r2SCAN predicts that LaYAl$_2$ (Amm2) has an unscreened Drude plasma energy of 2.27 eV, a minimum unscreened plasma energy over polarizations of 2.06 eV, a lowest plasmon frequency of 12.22 eV, a solar energy absorption of an opaque layer of 47 %, a fraction of daylight transmitted by a 10-nm-thick film of 28 % and a hyperbolic bandwidth of 0.00 eV.